{"compound": "Mo₃Hf/Al₂O₃ interface", "method": "r2SCAN with HSE06 band edges", "remark": "a learned potential made the glass; doubtful", "hole injection barrier [eV]": 4.456}
{"compound": "crystalline NbAlN2 on amorphous Al2O3 with 7 O/nm² between them", "method": "r2SCAN with HSE06 band edges", "remark": "a learned potential made the glass; doubtful", "hole injection barrier [eV]": 3.353}
{"compound": "interface between Ga₀.₅Si₀.₅O₁.₅N₀.₁₇ and 4H-SiC", "method": "r2SCAN with hybrid band edges", "remark": "a learned potential made the glass", "VBO (4H-SiC − Ga₀.₅Si₀.₅O₁.₅N₀.₁₇) [eV]": 2.559}
{"compound": "interface between BO₁.₀₉N₀.₂₇ and 4H-SiC", "method": "r2SCAN with hybrid band edges", "remark": "a learned potential made the glass", "VBO (4H-SiC − BO1.09N0.27) [eV]": 2.266}
{"compound": "crystalline Ti₃ZrN₄/Al₂O₃ interface, with 7 interfacial O atoms per nm²", "method": "r2SCAN with HSE06 band edges", "remark": "a learned potential made the glass; doubtful", "hole injection barrier [eV]": 2.85}
{"compound": "crystalline V₃Pt/ZrO₂ interface, with 7 interfacial O atoms per nm²", "method": "r2SCAN with HSE06 band edges", "remark": "a learned potential made the glass; doubtful", "hole injection barrier [eV]": 3.535}
{"compound": "interface between Y₀.₆Hf₀.₄O₁.₇ and GaN", "method": "r2SCAN with hybrid band edges", "remark": "a learned potential made the glass", "VBO (GaN − Y₀.₆Hf₀.₄O₁.₇) [eV]": 1.146}
{"compound": "largely disordered AgZr/ZrO₂ interface, with 4.5 interfacial O atoms per nm²", "method": "r2SCAN with HSE06 band edges", "remark": "a learned potential made the glass; doubtful", "hole injection barrier [eV]": 4.29}
{"compound": "interface between Al₀.₇Ti₀.₃ON₀.₄₃ and GaN", "method": "r2SCAN with hybrid band edges", "remark": "a learned potential made the glass", "VBO (GaN − Al0.7Ti0.3ON0.43) [eV]": 0.130}
{"compound": "interface between Ti₀.₉B₀.₁O₁.₁₉N₀.₅₁ and GaN", "method": "r2SCAN with hybrid band edges", "remark": "a learned potential made the glass", "VBO (GaN − Ti₀.₉B₀.₁O₁.₁₉N₀.₅₁) [eV]": -0.121}
{"compound": "interface between Al₀.₅Sc₀.₅O₁.₀₉N₀.₂₇ and 4H-SiC", "method": "r2SCAN with hybrid band edges", "remark": "a learned potential made the glass", "VBO (4H-SiC − Al₀.₅Sc₀.₅O₁.₀₉N₀.₂₇) [eV]": 1.34}
{"compound": "BiMn on amorphous ZrO2", "method": "r2SCAN with HSE06 band edges", "remark": "a learned potential made the glass; doubtful", "hole injection barrier [eV]": 3.63}
{"compound": "Ta3W on amorphous Al2O3", "method": "r2SCAN with HSE06 band edges", "remark": "a learned potential made the glass; doubtful", "hole injection barrier [eV]": 4.51}
{"compound": "Ti3Ta on amorphous SiO2", "method": "r2SCAN with HSE06 band edges", "remark": "a learned potential made the glass; doubtful", "hole injection barrier [eV]": 5.395}
{"compound": "PbSi₃/HfO₂ interface", "method": "r2SCAN with HSE06 band edges", "remark": "a learned potential made the glass; doubtful", "hole injection barrier [eV]": 3.896}
{"compound": "crystalline MoV/HfSiO₄ interface", "method": "r2SCAN with HSE06 band edges", "remark": "a learned potential made the glass; doubtful", "hole injection barrier [eV]": 4.586}
{"compound": "GaSi3 on amorphous ZrO2", "method": "r2SCAN with HSE06 band edges", "remark": "a learned potential made the glass; doubtful", "hole injection barrier [eV]": 4.12}
{"compound": "In/HfSiO₄ interface", "method": "r2SCAN with HSE06 band edges", "remark": "a learned potential made the glass; doubtful", "hole injection barrier [eV]": 4.541}
{"compound": "I4/mmm MoSi2(110) on Cmc21 Bi2SiO5(100)", "method": "r2SCAN+rVV10 with HSE06 band edges", "remark": "this method failed a lab check: a barrier's change between two metals on one substrate", "hole injection barrier [eV]": 2.74}
{"compound": "Pd₃Be/Al₂O₃ interface", "method": "r2SCAN with HSE06 band edges", "remark": "a learned potential made the glass; doubtful", "hole injection barrier [eV]": 3.566}
{"compound": "crystalline ZrAlC₂/HfSiO₄ interface", "method": "r2SCAN with HSE06 band edges", "remark": "a learned potential made the glass; doubtful", "hole injection barrier [eV]": 4.823}